DFT results

[r²SCAN] cubic DyTl (Pm3̄m, no. 221) (remark: metallic, and in good metals electrons carry most of the heat): Pugh's ratio B/G = 3.15, longitudinal wave velocity = 2.78 km s⁻¹, vt = 1.31 km s⁻¹, average sound speed v_avg = 1.48 km s⁻¹, θD = 147 K, κ_min = 0.34 W/m-K
[r²SCAN] hexagonal Be₃WMo₂N₆ (P6₃cm, no. 185): bulk modulus K = 295 GPa
[r²SCAN] wurtzite-stannite Cu2ZnGeS4 (Pmn21), B substituting for Ge, 1 in 4: theoretical widest gap in the density of states around EF = 1.136 eV, theoretical ε(lowest unoccupied) − ε(highest occupied) = 0.000 eV [expt.: undoped Cu2ZnGeS4 (orthorhombic, Pmn21): band gap 2.1 eV]
[r²SCAN+U shifted to the HSE06 gap] hexagonal ordered Ba₀.₂₅Sr₀.₇₅MnO₃ (P6̄m2, no. 187): direct absorption onset at α = 1 μm⁻¹ = 3.72 eV, theoretical absorption onset energy minus bandgap = 0.23 eV, direct absorption onset at α = 10 μm⁻¹ = 3.88 eV, direct absorption coefficient at 589 nm = 0.00 per μm, ideal solar cell efficiency for a 0.5 μm thick absorber with direct absorption only = 0.6 %
[HSE06] orthorhombic Rb₂Ce₂S₅ (Cmce, no. 64): theoretical band gap = 1.46 eV
[r²SCAN] rhombohedral MgScAlO₄ (R3m, no. 160): elastic constant C11 = 291 GPa, elastic constant C12 = 135 GPa, elastic constant C13 = 122 GPa, elastic constant C33 = 283 GPa, elastic constant C44 = 83.2 GPa, elastic constant C14 = -8.8 GPa
[r²SCAN] orthorhombic Ca₂RuZn₂ (Immm, no. 71): energy width ΔE of the hyperbolic window = 0.45 eV, average interband ε₂ between 800 and 2500 nm = 20
[r²SCAN] Ca5N2S2 (C2/m), at 600 K: third-order anharmonic force in classically sampled thermal configurations as a percent of the harmonic force = 23, percentage contribution of four-phonon processes to the scattering of heat-carrying phonons = 17, percentage of κ_lat carried by phonon coherences = 25
[r²SCAN] monoclinic NiPtP (P2₁/m, no. 11): elastic constant C44 = 86.2 GPa, elastic constant C55 = 68.0 GPa, elastic constant C66 = 72.6 GPa, elastic constant C15 = 61.3 GPa, elastic constant C25 = 11.3 GPa, elastic constant C35 = 41.7 GPa
[r²SCAN] orthorhombic YSc₅Rh₆ (Cmmm, no. 65): average volume per atom = 17.1 A^3/atom
[r²SCAN+rVV10] TiSi₂(010) (Cmcm) on a Bi₂Ir₂O₇(100) (Fd3̄m) substrate: interfacial work of separation = 2.76 J/m2, closest atomic contact across the interface = 1.76 angstrom, contact potential difference = -0.66 eV
[HSE06 + spin-orbit coupling] GaN/Al0.625Ga0.375N on GaN(10−10) (remark: this method failed a lab check: barrier for holes): hole barrier from the first layer into the second layer = 0.448 eV